crystal & symmetry & system & method & remark & formation energy at the VBM for charge state +1 [eV] & formation energy at the VBM for charge state 0 [eV] & formation energy at the VBM for charge state -1 [eV] \\
\hline
HgCd3Cl8 & R-3m & Li on Hg's site, in equilibrium with the phases into which the crystal would decompose & r²SCAN+rVV10 with HSE06 band edges & further charges may be stable & 1.85 & 1.30 & 2.50 \\